Li2ThAs2 (No. 164) | HSE06+D3 | high-frequency dielectric constant: 10.15 | lowest zone-centre optical mode frequency: 130 cm⁻¹ | ω_max(Γ) with LO–TO splitting: 429 cm⁻¹
BiInTe3 (R3m) | DFT (r2SCAN) | high-frequency dielectric constant: 19.40